- K2ZrS4 (space group Pbca): r²SCAN+rVV10 3p-projected electron count per K site in the occupied bands 6.0, occupied K 3p band center relative to the valence band maximum -13.15 eV, 4d-projected electron count per Zr site in the occupied bands 2.6, 3p-projected electron count per S site in the occupied bands 4.7, occupied S 3p band center relative to the valence band maximum -2.22 eV
- NbIrSn (space group F-43m): DFT-r2SCAN NLO coefficient d_powder 121 pm/V, maximum SHG coefficient d for parallel pump and harmonic polarizations 166 pm/V, refractive index (RI) 4.431, Miller's delta 0.019 pm/V